Calculated properties

Q: What does DFT (r2SCAN) give for SrRu₄Sn₆ (I-42m)?
A: The density of electronic states at εF is 0.54 per eV per atom.

Q: What does DFT (r2SCAN) give for Ca₂AgAu₃Zn₄ (P-4m2)?
A: The density of electronic states at εF is 0.39 per eV per atom.

Q: What does DFT (r2SCAN) give for ScGa2 (I41/amd)?
A: The density of electronic states at εF is 0.52 per eV per atom.

Q: What does DFT (r2SCAN) give for Ru₂GaGe (P4/mmm)?
A: The density of electronic states at εF is 0.47 per eV per atom.